DFT results

[optB88-vdW] Ta2AlC MAX phase (P63/mmc): cell volume = 115.3 Å³, number of atoms in the cell = 8
[MACE-MPA-0 (machine-learned potential)] NbVC (P3m1): cell volume = 37.76 Å³, number of formula units Z = 1, volume per atom = 12.59 Å³
[r²SCAN] ErFeZn2 (Cmm2): cell volume (Z = 36) = 2517 Å³
[GGA-PBE] ordered Ba0.5Sr0.5TiO3 (P4/mmm): cell volume = 127.5 Å³, number of atoms in the cell = 10
[LDA] ZnSbSe (Pmn21): cell volume = 133.3 Å³, number of atoms in the cell = 6, volume per atom = 22.22 Å³
[PBE+U] Li4Mn5Sb3O16 (Cm): cell volume = 657.4 Å³, number of atoms in the cell = 56, volume per atom = 11.74 Å³
[r²SCAN] BaNiO3 (P63mc) (remark: doubtful): cell volume = 132.1 Å³, number of formula units Z = 2, volume per atom = 13.21 Å³
[r²SCAN+rVV10] Cs2SiCl6 (Fm-3m): cell volume = 1026 Å³, number of formula units Z = 4
[r²SCAN+rVV10] HgP4 (P2/m): cell volume (5 atoms) = 115.3 Å³
[r²SCAN+rVV10] SnTaF7 (P21): cell volume = 261.9 Å³, number of formula units Z = 2
[PET-OMat-S+D3(BJ) (machine-learned potential)] InNbC2 (P63mc): cell volume (8 atoms) = 122.8 Å³
[GGA-PBE] Ti8C5 (R-3m): cell volume (hexagonal axes) = 484.8 Å³, number of atoms in the cell = 39, volume per atom = 12.43 Å³
[LDA] CsSnF3 (Pm-3m): cell volume (Z = 1) = 98.21 Å³, volume per atom = 19.64 Å³
[rVV10] C3H5NS2 (P-1): cell volume (Z = 2) = 241.7 Å³
[HSE] Cs2AgBr (P4/mmm): cell volume (Z = 1) = 178.2 Å³
[r²SCAN] MgGe2O5 (Cmcm): cell volume (Z = 4) = 338.3 Å³
[LDA] Pb2ZrTiO6 (R3m): cell volume (hexagonal axes, 30 atoms) = 388.9 Å³
[revPBE] CsTa3O6(SeO3)2 (P-3m1): cell volume = 310.1 Å³, number of atoms in the cell = 18
[r²SCAN+rVV10] RbHgCl2 (Cmmm): cell volume (Z = 4) = 589.6 Å³
[LDA] Sn3S2Se4 (C2/m): cell volume (18 atoms) = 425.8 Å³
[r²SCAN] LiCuP2N4 (I-4): cell volume (16 atoms) = 150.4 Å³, volume per atom = 9.400 Å³
[r²SCAN] CdInGaGeN4 (P1): cell volume (Z = 2) = 211.8 Å³, volume per atom = 13.24 Å³
[r²SCAN] NaVSe2F2 (P21): cell volume = 237.6 Å³, number of formula units Z = 2
[HSE] TiNi2 (Cmcm): cell volume = 145.4 Å³, number of formula units Z = 4
[MACE-MPA-0 (machine-learned potential)] LiFe2ZnAs2 (P4mm): cell volume (6 atoms) = 86.58 Å³
[r²SCAN] Th2Rh2Pt4Ga (C2/m): cell volume (18 atoms) = 332.6 Å³
[GGA-PBEsol] Zr10PdPt (C2/m): cell volume = 492.1 Å³, number of atoms in the cell = 24
[SevenNet-0 (machine-learned potential)] Zr2WN3 (C2/m): cell volume = 139.0 Å³, number of atoms in the cell = 12, volume per atom = 11.59 Å³
[HSE] GaAlN2 (P3m1): cell volume (4 atoms) = 43.52 Å³, volume per atom = 10.88 Å³
[r²SCAN] Er4Mn3Rh13B4 (Amm2): cell volume = 717.1 Å³, number of formula units Z = 2, volume per atom = 14.94 Å³
[GGA-PBE] Al2TeO6 (P-421m): cell volume = 186.0 Å³, number of atoms in the cell = 18
[r²SCAN] AcNiGe2Si (I4mm): cell volume (10 atoms) = 191.0 Å³